Compound  Symmetry  Functional  Result
Na2CrO4 (disodium chromate)  Cmcm, no. 63  r²SCAN  mean Bader basin volume V_Bader of Na 8.6 Å^3; mean Bader basin volume V_Bader of Cr 7.2 Å^3; mean Bader basin volume V_Bader of O 17.6 Å^3
Mn2FeMoO6  P1, no. 1  r²SCAN+U  mean Bader basin volume V_Bader of Mn 9.9 Å^3; mean Bader basin volume V_Bader of Fe 7.9 Å^3; mean Bader basin volume V_Bader of Mo 9.4 Å^3; mean Bader basin volume V_Bader of O 12.2 Å^3
Ba2BiScO5  Cmc2_1, no. 36  r²SCAN  mean Bader basin volume V_Bader of Ba 23.5 Å^3; mean Bader basin volume V_Bader of Bi 19.1 Å^3; mean Bader basin volume V_Bader of Sc 9.3 Å^3; mean Bader basin volume V_Bader of O 15.5 Å^3
α-K3NiO2  -  r²SCAN  mean Bader basin volume V_Bader of K 20.8 Å^3; mean Bader basin volume V_Bader of Ni 25.8 Å^3; mean Bader basin volume V_Bader of O 18.2 Å^3
V2MoCr8  C2/m, no. 12  r²SCAN  mean Bader basin volume V_Bader of V 12.1 Å^3; mean Bader basin volume V_Bader of Mo 16.7 Å^3; mean Bader basin volume V_Bader of Cr 13.0 Å^3
C12H8CuN10  P2_1/c, no. 14  r²SCAN+rVV10  mean Bader basin volume V_Bader of Cu 9.1 Å^3; mean Bader basin volume V_Bader of C 9.1 Å^3; mean Bader basin volume V_Bader of N 17.2 Å^3; mean Bader basin volume V_Bader of H 6.1 Å^3
Sc(O2)(PO4)  P21/c  r²SCAN  mean Bader basin volume V_Bader of Sc 10.1 Å^3; mean Bader basin volume V_Bader of P 2.8 Å^3; mean Bader basin volume V_Bader of O 17.3 Å^3
BaCuGe  P-6m2  r²SCAN  mean Bader basin volume V_Bader of Ba 28.4 Å^3; mean Bader basin volume V_Bader of Cu 20.8 Å^3; mean Bader basin volume V_Bader of Ge 28.7 Å^3
NpSi  Pnma, no. 62  r²SCAN  mean Bader basin volume V_Bader of Np 23.7 Å^3; mean Bader basin volume V_Bader of Si 21.5 Å^3
Nb2PtSn  P4/mmm  r²SCAN  mean Bader basin volume V_Bader of Nb 15.2 Å^3; mean Bader basin volume V_Bader of Pt 22.1 Å^3; mean Bader basin volume V_Bader of Sn 18.4 Å^3
Sr2InBiP  P2_1/m, no. 11  r²SCAN+rVV10  mean Bader basin volume V_Bader of Sr 21.8 Å^3; mean Bader basin volume V_Bader of In 31.7 Å^3; mean Bader basin volume V_Bader of Bi 53.7 Å^3; mean Bader basin volume V_Bader of P 37.9 Å^3
La6GeP4  Cmcm, no. 63  r²SCAN+rVV10  mean Bader basin volume V_Bader of La 25.0 Å^3; mean Bader basin volume V_Bader of Ge 40.9 Å^3; mean Bader basin volume V_Bader of P 32.5 Å^3
CePd5Al2  I4/mmm, no. 139  r²SCAN  mean Bader basin volume V_Bader of Ce 17.9 Å^3; mean Bader basin volume V_Bader of Pd 20.0 Å^3; mean Bader basin volume V_Bader of Al 6.0 Å^3
Mg5Ge3  I4/mcm, no. 140  r²SCAN  mean Bader basin volume V_Bader of Mg 7.8 Å^3; mean Bader basin volume V_Bader of Ge 40.2 Å^3
YCoPdSi2  I-4m2, no. 119  r²SCAN  mean Bader basin volume V_Bader of Y 14.7 Å^3; mean Bader basin volume V_Bader of Co 14.0 Å^3; mean Bader basin volume V_Bader of Pd 19.2 Å^3; mean Bader basin volume V_Bader of Si 16.0 Å^3
MgCo2NiC  P4/mmm, no. 123  r²SCAN  mean Bader basin volume V_Bader of Mg 5.2 Å^3; mean Bader basin volume V_Bader of Co 13.5 Å^3; mean Bader basin volume V_Bader of Ni 13.6 Å^3; mean Bader basin volume V_Bader of C 8.6 Å^3
La2Cu4AsP3  P-4m2  r²SCAN  mean Bader basin volume V_Bader of La 20.5 Å^3; mean Bader basin volume V_Bader of Cu 12.8 Å^3; mean Bader basin volume V_Bader of As 19.2 Å^3; mean Bader basin volume V_Bader of P 20.1 Å^3
Fe2Rh5Pd  I4/mmm, no. 139  r²SCAN  mean Bader basin volume V_Bader of Fe 10.0 Å^3; mean Bader basin volume V_Bader of Rh 14.9 Å^3; mean Bader basin volume V_Bader of Pd 14.6 Å^3
TaSeS  P-3m1  r²SCAN+rVV10  mean Bader basin volume V_Bader of Ta 13.3 Å^3; mean Bader basin volume V_Bader of Se 26.1 Å^3; mean Bader basin volume V_Bader of S 23.3 Å^3
ScCu3  Pm-3n, no. 223  r²SCAN  mean Bader basin volume V_Bader of Sc 10.1 Å^3; mean Bader basin volume V_Bader of Cu 15.1 Å^3
Ba2Pt5Cu5  Pmmm  r²SCAN  mean Bader basin volume V_Bader of Ba 22.4 Å^3; mean Bader basin volume V_Bader of Pt 20.9 Å^3; mean Bader basin volume V_Bader of Cu 12.6 Å^3
NbVO4  Cmm2, no. 35  r²SCAN+U  mean Bader basin volume V_Bader of Nb 9.0 Å^3; mean Bader basin volume V_Bader of V 7.9 Å^3; mean Bader basin volume V_Bader of O 12.5 Å^3
YMoGe  Pnma, no. 62  r²SCAN  mean Bader basin volume V_Bader of Y 15.4 Å^3; mean Bader basin volume V_Bader of Mo 20.6 Å^3; mean Bader basin volume V_Bader of Ge 23.4 Å^3
SmAg2Ge2  I4/mmm, no. 139  r²SCAN  mean Bader basin volume V_Bader of Sm 19.9 Å^3; mean Bader basin volume V_Bader of Ag 19.4 Å^3; mean Bader basin volume V_Bader of Ge 20.6 Å^3
Pt3AgB  C2/m, no. 12  r²SCAN  mean Bader basin volume V_Bader of Pt 17.0 Å^3; mean Bader basin volume V_Bader of Ag 15.7 Å^3; mean Bader basin volume V_Bader of B 5.8 Å^3
Hf6WSb2  P-62m, no. 189  r²SCAN  mean Bader basin volume V_Bader of Hf 17.5 Å^3; mean Bader basin volume V_Bader of W 27.9 Å^3; mean Bader basin volume V_Bader of Sb 30.1 Å^3
Y4CuZn2Ga  R-3m, no. 166  r²SCAN  mean Bader basin volume V_Bader of Y 17.2 Å^3; mean Bader basin volume V_Bader of Cu 26.5 Å^3; mean Bader basin volume V_Bader of Zn 26.4 Å^3; mean Bader basin volume V_Bader of Ga 29.8 Å^3
C18H14N2O4S  P-1, no. 2  r²SCAN+rVV10  mean Bader basin volume V_Bader of C 9.8 Å^3; mean Bader basin volume V_Bader of H 5.4 Å^3; mean Bader basin volume V_Bader of O 17.5 Å^3; mean Bader basin volume V_Bader of N 15.0 Å^3; mean Bader basin volume V_Bader of S 26.0 Å^3
Fe2CoCuN  P4/mmm, no. 123  r²SCAN  mean Bader basin volume V_Bader of Fe 10.5 Å^3; mean Bader basin volume V_Bader of Co 10.9 Å^3; mean Bader basin volume V_Bader of Cu 13.4 Å^3; mean Bader basin volume V_Bader of N 8.2 Å^3
La2ZnIn  P4/mmm  r²SCAN  mean Bader basin volume V_Bader of La 26.0 Å^3; mean Bader basin volume V_Bader of Zn 27.4 Å^3; mean Bader basin volume V_Bader of In 35.4 Å^3
Ta3TeBr7  Cm, no. 8  r²SCAN+rVV10  mean Bader basin volume V_Bader of Ta 14.6 Å^3; mean Bader basin volume V_Bader of Te 35.3 Å^3; mean Bader basin volume V_Bader of Br 31.3 Å^3
La3SbS6  Cmc2_1, no. 36  r²SCAN+rVV10  mean Bader basin volume V_Bader of La 21.3 Å^3; mean Bader basin volume V_Bader of Sb 24.5 Å^3; mean Bader basin volume V_Bader of S 30.4 Å^3